Si5GeN8 (I-4) | PET-OMat-S+D3(BJ) (machine-learned potential) | volume of the conventional unit cell (28 atoms): 276.6 Å³
Pb3Sn3C4Ge2 (Cm, No. 8) | BEEF-vdW | cell volume (Z = 2): 534.7 Å³